At the r2SCAN+U level, Y₂CrSbO₇ (Imma) shows a rms displacement at 298 K (Sb, a) of 0.048 Å, a rms displacement at 298 K (Sb, b) of 0.047 Å, a rms displacement at 298 K (Sb, c) of 0.049 Å, a rms displacement at 298 K (O, a) of 0.071 Å, a rms displacement at 298 K (O, b) of 0.072 Å and a rms displacement at 298 K (O, c) of 0.071 Å. At the r²SCAN level, Zr₂Si (I4/mmm) shows a width of hyperbolic range of 0.00 eV and a mean interband ε2 from 800 to 2500 nm of 34. At the HSE level, CrAs₂ (P6̄m2) shows a formation energy of 0.29 eV/atom. At the r²SCAN level, Ba₃SrRh₂O₉ (P3̄m1) (P = 1.5 GPa) shows a change in volume of -1.609 %. At the r²SCAN level, the (101) face of Fe₇Zn (I4/mmm) (top layer Fe, then Fe, Fe, Fe, Fe, Fe and Fe) shows a work function of 4.04 eV. According to r²SCAN, BaSbO₃ (R3̄) (-1.5% biaxial strain parallel to (112̄0)) has a lowest optical phonon at the zone centre (negative if imaginary) of 49.31 cm⁻¹. According to r²SCAN, Mg2InIrO6 (R3) has a field gradient Vzz (In) of 6.52 ×10²¹ V/m², a field gradient's asymmetry (In) of 0.33, a quadrupole coupling size (In) of 122 MHz and a highest NQR line (In) of 20.1 MHz. At the r²SCAN level, the Al/AlN(101̄0) interface shows an interface energy of 1.74 J/m². At the r2SCAN+rVV10 level, C₈H₇N₃O₄ (P1̄) shows an electron mass (at 11° from the normal to the bc plane) of 3.2 m_e, an electron mass (at 25° from [110]) of 6.0 m_e and an electron mass (at 16° from [01−1]) of 21 m_e. At the r²SCAN level, Sr2BN2Br (R-3m) shows a highest polar longitudinal frequency of 1806 cm-1. At the r²SCAN level, ZnPtAsO6 (P-31c) shows a bulk modulus of 162 GPa. At the HSE level, BiInS₂ (P3m1) shows a calculated band gap with spin-orbit coupling of 0.00 eV. At the r²SCAN level, AgInGa₆ (Pmm2) shows a formation energy of 0.09 eV/atom. At the r²SCAN level, Mn5Pd6Zn (Immm) shows a formation energy of -0.55 eV/atom. At the r2SCAN with HSE06 band edges level, the point defect V_Bi in Bi₂ScGaO₆ (P2₁/c) (growth conditions giving the lowest defect formation energy) shows a formation energy with Fermi level at valence band top (charge +1) of 3.63 eV and a formation energy with Fermi level at valence band top (charge -3) of 5.07 eV. At the HSE level, Na₂CuAsSe₂S₂ (C2) shows a calculated least direct gap of 2.03 eV. According to a learned potential, amorphous Si–Mg–Al–O (21.7 at.% Si, 15.1 at.% Mg, 1.9 at.% Al and 61.3 at.% O) has a density of 2.520 g/cm³, a number density of 75.567 atoms/nm³ and a mean coordination of the cations of 4.298. At the r²SCAN level, β-MoSi₂ (P6₂22) shows an elastic constant (C11) of 441 GPa, an elastic constant (C12) of 75.9 GPa, an elastic constant (C13) of 129 GPa, an elastic constant (C33) of 448 GPa and an elastic constant (C44) of 157 GPa. According to r2SCAN+rVV10, monoclinic MoO₂(101̄)/zinc-blende ZnTe(110) (remark: this method failed a lab check: work of separation) has a work of separation of 0.496 J/m². At the r2SCAN+rVV10 level, La2C (Cmce) shows a layer thickness between outermost nuclei of 2.90 Å, a layer spacing in the crystal of 6.88 Å and a shortest contact between layers of 4.39 Å. At the r²SCAN level, Sc₂MgInC (P4/mmm) shows a unscreened plasma energy of free electrons of 4.05 eV, a least unscreened plasma energy over polarisations of 3.91 eV, a lowest plasmon of 12.93 eV, a sunlight absorbed by an opaque piece of 50 %, a daylight through a 10 nm film of 37 % and a width of hyperbolic range of 0.00 eV. According to r²SCAN, La₂Pd₂Si (C2/c) has an interband ε2 (3 eV) of 11 and an interband ε2 (5 eV) of 9.9. At the r²SCAN level, the (001) face of Ba₁₃Nb₁₄O₄₂ (P1̄) shows a surface energy of 1.32 J/m2. According to mBEEF, Mo4CrMn3 (P4/mmm) (+3% biaxial strain in the (001) plane, other dimensions held) (remark: doubtful) has a density of states within about 0.2 eV of the Fermi level of 0.909 states/eV per atom, a spin polarisation near the Fermi level of 31.55 % and a largest spin moment on one atom of 3.157 μB. According to r²SCAN, CsBiSe3 (P1) (no spin) has a calculated least direct gap of 0.82 eV. At the r2SCAN+rVV10 level, γ-Hf(H₂PO₄)(PO₄)·2H₂O shows a mean Bader basin volume (Hf) of 9.8 Å³, a mean Bader basin volume (H) of 1.8 Å³, a mean Bader basin volume (P) of 2.7 Å³ and a mean Bader basin volume (O) of 17.4 Å³. At the HISS level, TiWCoCu (Pmmm) (+1% uniaxial strain along [001]) shows a lowest optical phonon at the zone centre (negative if imaginary) of 119.1 cm⁻¹. According to r²SCAN, the Cu 2p level in güggenite (Cu₂MgO₃) (reference: copper, in space group 225) (remark: Divalent Cu's line probably comes out about 2 eV too low, so even the shift's sign may be wrong) has an initial state part of the shift of -0.60 eV. According to WC, MgScAl₆ (P4/mmm) (+0.5% biaxial strain parallel to (001)) has a density of states within about 0.2 eV of the Fermi level of 0.420 states/eV per atom. At the r2SCAN+rVV10 level, TeO₃ (Pnma) shows a density of 6.26 g/cm³, an energy above competing phases of 20 meV/atom and a cohesive energy of 3.76 eV/atom. As measured, TeO3 (R-3c) has a density of 5.07 g/cm³. According to r²SCAN, Y₆C₂O₂N (C2/m) has a field gradient Vzz (N) of 1.16 ×10²¹ V/m², a field gradient's asymmetry (N) of 0.78, a quadrupole coupling size (N) of 0.573 MHz and a highest NQR line (N) of 0.541 MHz. According to HSEsol, RbAlS2 (Ama2) has a calculated band gap of 4.12 eV.